Simulation summary

Li2Be(CN2)2 in P42/mcm | HSE06 | total (electronic + ionic) dielectric constant: 5.1
LaTe2 in P4/nmm, no. 129 | r²SCAN+rVV10 | crystal density: 6.86 g cm⁻³ | ΔE vs. competing phases: -7 meV/atom | cohesive energy of the solid: 4.72 eV per atom | total DOS at the Fermi energy: 0.19 per eV per atom [measured: density = 6.82 g/cm³ (Fe2As structure)]